Formula  Symmetry  Case  Functional  Remark  Highest zone-center phonon [cm⁻¹]
1T-platinum diselenide  No. 164  +1.5% [11-20] uniaxial strain, lateral dimensions fixed  HSE06+D3(BJ)  doubtful: it relaxed to a cell whose proportions differ from the given one's by over 8%; without LO-TO splitting  239